First-principles data

When ordered AlP0.4As0.2Sb0.4 (I-4m2) is calculated with HSE06, the calculated lowest direct bandgap is 1.412 eV.